formula & symmetry & functional & result \\
\hline
orthorhombic F7Li3Ni2 & Cmc21, #36 & HSE & largest absolute integrated magnetization in any Ni atomic sphere 1.75 μ_B \\
Tutton salt Cs2Fe(SO4)2·6H2O & - & HSE & largest absolute integrated magnetization in any Fe atomic sphere 3.50 μ_B \\
triclinic BaFeO8Se2 & P-1, #2 & HSE & largest absolute integrated magnetization in any Fe atomic sphere 3.52 μ_B \\
monoclinic La3O12Rh4Sr & Pm, #6 & HSE & largest absolute integrated magnetization in any Rh atomic sphere 0.23 μ_B; largest absolute integrated magnetization in any O atomic sphere 0.14 μ_B \\